Calculated properties

HgCd2S2Te [Imm2, no. 44] by PBEsol → volume of the unit cell 334.3 Å³, number of formula units Z 2
C14H13N2O6V [P-1, no. 2] by r2SCAN+rVV10 → conventional cell volume 681.1 Å³, number of atoms in the cell 72
ordered Sc0.5In0.5N [P2/m, no. 10] by PET-MAD-S 1.6 (machine-learned potential) → cell volume (12 atoms) 143.1 Å³, volume per atom 11.93 Å³
Y2O4 [C2/m, no. 12] by r2SCAN → volume of the unit cell 154.4 Å³, number of formula units Z 2
WSe3 [P4/mbm, no. 127] by PET-OMAD-S (machine-learned potential) → volume of the unit cell 560.5 Å³, number of atoms in the cell 16, volume per atom 35.03 Å³
Sn5Cu4K4Sb7 [R3m, no. 160] by r2SCAN → unit-cell volume (hexagonal axes, 60 atoms) 1775 Å³
LiLa2RuO6 [P21/c] by r2SCAN+U → unit cell volume (20 atoms) 246.0 Å³, volume per atom 12.30 Å³
AlGaLi2O4 [C2/m, no. 12] by PBEsol → volume of the unit cell (16 atoms) 135.4 Å³
SnAuCa [Imm2, no. 44] by r2SCAN → unit cell volume (12 atoms) 288.5 Å³
TaNbC2 [R-3m] by PBE → volume of the unit cell (hexagonal axes) 134.6 Å³, number of atoms in the cell 12
KPb4S5 [I4/m] by r2SCAN+rVV10 → cell volume V 519.2 Å³, number of atoms in the cell 20
Al4NiLaGe2 [R-3m, no. 166] by r2SCAN+rVV10 → unit cell volume (hexagonal axes, 24 atoms) 464.2 Å³
Sn2YRbO6 [I-42m, no. 121] by MACE-MPA-0 (machine-learned potential) → unit cell volume (Z = 2) 270.3 Å³
PdIrLaGe2 [P4/nmm, no. 129] by r2SCAN → volume of the unit cell 189.8 Å³, number of atoms in the cell 10
GaAl2Zr6C3 [C2/m, no. 12] by r2SCAN → cell volume 412.0 Å³, number of atoms in the cell 24
Bi3Gd3O8Cl2 [P4mm, no. 99] by PBE → unit cell volume (16 atoms) 281.1 Å³, volume per atom 17.57 Å³
Cd4HgSe5 [I-4] by MACE-MPA-0 (machine-learned potential) → unit cell volume 609.3 Å³, number of formula units Z 2
Ga6BAs3Sb4 [R3m] by PBE+D3(BJ) → cell volume (hexagonal axes) 1046 Å³, number of formula units Z 3
yavapaiite-type BaGeP2O8 by r2SCAN → volume of the unit cell (Z = 2) 313.0 Å³
AgRb5Te3 [P-62m, no. 189] by LDA → unit cell volume (9 atoms) 380.9 Å³, volume per atom 42.32 Å³
HfZrP2S2 [Imm2] by HSE06 → unit cell volume 212.5 Å³, number of formula units Z 2
Ni3V2Ta4Si3 [Amm2, no. 38] by r2SCAN → conventional cell volume (Z = 2) 323.3 Å³
HfZr3Ti3Sn [P3m1] by r2SCAN → cell volume 329.0 Å³, number of formula units Z 2
Hf4ZrC5 [I4/mmm] by PBEsol → cell volume V 246.5 Å³, number of formula units Z 2